{"formula": "Ni3Pd2Pt3", "sg": "C2/m", "xc": "r2SCAN", "energy above the convex hull [meV/atom]": 49, "cohesive energy E_c [eV/atom]": 4.95, "electronic density of states at the Fermi level N(E_F) [per eV per atom]": 0.75, "γ_band [mJ/(mol K²)]": 14.24, "ρ [g/cc]": 14.67, "spin-orbit-corrected formation energy per atom [eV/atom]": -0.048}
{"formula": "PrCd2", "sg": "P6/mmm", "xc": "r2SCAN", "energy above the convex hull [meV/atom]": 0.0, "electronic density of states at the Fermi level N(E_F) [per eV per atom]": 0.79, "γ_band [mJ/(mol K²)]": 5.58, "ρ [g/cc]": 7.76}
{"formula": "La3PSe2", "sg": "P-3m1", "xc": "r2SCAN+rVV10", "energy above the convex hull [meV/atom]": 15, "cohesive energy E_c [eV/atom]": 5.78, "electronic density of states at the Fermi level N(E_F) [per eV per atom]": 0.44, "γ_band [mJ/(mol K²)]": 6.18, "ρ [g/cc]": 6.00}
{"formula": "Ce4CIBr4", "sg": "C2/m", "xc": "r2SCAN+U", "energy above the convex hull [meV/atom]": 0.0, "electronic density of states at the Fermi level N(E_F) [per eV per atom]": 0.30, "γ_band [mJ/(mol K²)]": 7.2, "ρ [g/cc]": 5.36, "DOS at the Fermi level (SOC included) [per eV per atom]": 0.30}
{"formula": "SrIrGa3Al", "sg": "Pmma", "xc": "r2SCAN", "energy above the convex hull [meV/atom]": 106, "cohesive energy E_c [eV/atom]": 4.09, "electronic density of states at the Fermi level N(E_F) [per eV per atom]": 0.24, "γ_band [mJ/(mol K²)]": 3.36, "ρ [g/cc]": 7.33, "spin-orbit-corrected formation energy per atom [eV/atom]": -0.585}
{"formula": "Y2ZrRu3", "sg": "Cmmm", "xc": "r2SCAN", "energy above the convex hull [meV/atom]": 19, "cohesive energy E_c [eV/atom]": 5.92, "electronic density of states at the Fermi level N(E_F) [per eV per atom]": 0.50, "γ_band [mJ/(mol K²)]": 7.02, "ρ [g/cc]": 8.46}
{"formula": "V4ZnGeN2", "sg": "P-6m2", "xc": "r2SCAN", "energy above the convex hull [meV/atom]": 83, "cohesive energy E_c [eV/atom]": 4.97, "electronic density of states at the Fermi level N(E_F) [per eV per atom]": 0.45, "γ_band [mJ/(mol K²)]": 8.56, "ρ [g/cc]": 6.52}
{"formula": "LaRh5Si2", "sg": "Immm", "xc": "r2SCAN", "energy above the convex hull [meV/atom]": 17, "cohesive energy E_c [eV/atom]": 5.90, "electronic density of states at the Fermi level N(E_F) [per eV per atom]": 0.49, "γ_band [mJ/(mol K²)]": 9.20, "ρ [g/cc]": 9.17}
{"formula": "TmNi2Si2", "sg": "I4/mmm", "xc": "r2SCAN", "energy above the convex hull [meV/atom]": 0.0, "electronic density of states at the Fermi level N(E_F) [per eV per atom]": 0.60, "γ_band [mJ/(mol K²)]": 7.00, "ρ [g/cc]": 7.89}
{"formula": "La3AgZn", "sg": "Cmcm", "xc": "r2SCAN", "energy above the convex hull [meV/atom]": 19, "cohesive energy E_c [eV/atom]": 3.46, "electronic density of states at the Fermi level N(E_F) [per eV per atom]": 0.93, "γ_band [mJ/(mol K²)]": 10.90, "ρ [g/cc]": 6.65}
{"formula": "SrMnGa3", "sg": "I-4m2", "xc": "r2SCAN", "energy above the convex hull [meV/atom]": 28, "cohesive energy E_c [eV/atom]": 3.14, "electronic density of states at the Fermi level N(E_F) [per eV per atom]": 0.24, "γ_band [mJ/(mol K²)]": 2.85, "ρ [g/cc]": 5.65}
{"formula": "LaCo2Ni", "sg": "R3m", "xc": "r2SCAN", "energy above the convex hull [meV/atom]": 62, "cohesive energy E_c [eV/atom]": 4.58, "electronic density of states at the Fermi level N(E_F) [per eV per atom]": 1.12, "γ_band [mJ/(mol K²)]": 10.56, "ρ [g/cc]": 7.43}
{"formula": "ScHf2ZnN", "sg": "P4/mmm", "xc": "r2SCAN", "energy above the convex hull [meV/atom]": 107, "cohesive energy E_c [eV/atom]": 5.52, "electronic density of states at the Fermi level N(E_F) [per eV per atom]": 0.41, "γ_band [mJ/(mol K²)]": 4.85, "ρ [g/cc]": 9.62, "spin-orbit-corrected formation energy per atom [eV/atom]": -0.915}
{"formula": "Ti3TaGa2N2", "sg": "P3m1", "xc": "r2SCAN", "energy above the convex hull [meV/atom]": 59, "cohesive energy E_c [eV/atom]": 5.84, "electronic density of states at the Fermi level N(E_F) [per eV per atom]": 0.45, "γ_band [mJ/(mol K²)]": 8.48, "ρ [g/cc]": 7.80, "spin-orbit-corrected formation energy per atom [eV/atom]": -1.180}
{"formula": "La2Rh3CuGa4", "sg": "P-4m2", "xc": "r2SCAN", "energy above the convex hull [meV/atom]": 53, "cohesive energy E_c [eV/atom]": 4.69, "electronic density of states at the Fermi level N(E_F) [per eV per atom]": 0.67, "γ_band [mJ/(mol K²)]": 15.7, "ρ [g/cc]": 8.22}
{"formula": "YSc2S3", "sg": "Immm", "xc": "r2SCAN", "energy above the convex hull [meV/atom]": 31, "cohesive energy E_c [eV/atom]": 5.65, "electronic density of states at the Fermi level N(E_F) [per eV per atom]": 0.49, "γ_band [mJ/(mol K²)]": 6.96, "ρ [g/cc]": 4.03}
{"formula": "Y5Ru4Cu", "sg": "P4/mmm", "xc": "r2SCAN", "energy above the convex hull [meV/atom]": 20, "cohesive energy E_c [eV/atom]": 5.28, "electronic density of states at the Fermi level N(E_F) [per eV per atom]": 0.51, "γ_band [mJ/(mol K²)]": 12.1, "ρ [g/cc]": 7.64}
{"formula": "Tb2Ru3Si5", "sg": "Ibam", "xc": "r2SCAN", "energy above the convex hull [meV/atom]": 10, "electronic density of states at the Fermi level N(E_F) [per eV per atom]": 0.16, "γ_band [mJ/(mol K²)]": 3.7, "ρ [g/cc]": 7.79}
{"formula": "SrPd2GaSn", "sg": "P4/nmm", "xc": "r2SCAN", "energy above the convex hull [meV/atom]": 38, "cohesive energy E_c [eV/atom]": 3.96, "electronic density of states at the Fermi level N(E_F) [per eV per atom]": 0.54, "γ_band [mJ/(mol K²)]": 6.35, "ρ [g/cc]": 7.47, "spin-orbit-corrected formation energy per atom [eV/atom]": -0.733}
{"formula": "LiBaRh2As2", "sg": "P-3m1", "xc": "r2SCAN", "energy above the convex hull [meV/atom]": 1, "cohesive energy E_c [eV/atom]": 4.25, "electronic density of states at the Fermi level N(E_F) [per eV per atom]": 0.44, "γ_band [mJ/(mol K²)]": 6.18, "ρ [g/cc]": 7.09}
{"formula": "ordered TiNiIrGa0.5Al0.5", "sg": "P-4m2", "xc": "r2SCAN", "energy above the convex hull [meV/atom]": 39, "cohesive energy E_c [eV/atom]": 5.70, "electronic density of states at the Fermi level N(E_F) [per eV per atom]": 0.34, "γ_band [mJ/(mol K²)]": 3.16, "ρ [g/cc]": 10.71, "spin-orbit-corrected formation energy per atom [eV/atom]": -0.772}
{"formula": "ScPd2Au", "sg": "Pmmn", "xc": "r2SCAN", "energy above the convex hull [meV/atom]": 54, "cohesive energy E_c [eV/atom]": 4.72, "electronic density of states at the Fermi level N(E_F) [per eV per atom]": 0.39, "γ_band [mJ/(mol K²)]": 3.64, "ρ [g/cc]": 11.45, "spin-orbit-corrected formation energy per atom [eV/atom]": -0.818}
{"formula": "Nb2Pt9Zn", "sg": "P4/mmm", "xc": "r2SCAN", "energy above the convex hull [meV/atom]": 23, "cohesive energy E_c [eV/atom]": 6.08, "electronic density of states at the Fermi level N(E_F) [per eV per atom]": 0.21, "γ_band [mJ/(mol K²)]": 6.0, "ρ [g/cc]": 18.03, "spin-orbit-corrected formation energy per atom [eV/atom]": -0.603}
{"formula": "LaCoNi", "sg": "P-6m2", "xc": "r2SCAN", "energy above the convex hull [meV/atom]": 128, "cohesive energy E_c [eV/atom]": 4.49, "electronic density of states at the Fermi level N(E_F) [per eV per atom]": 0.15, "γ_band [mJ/(mol K²)]": 1.05, "ρ [g/cc]": 7.32}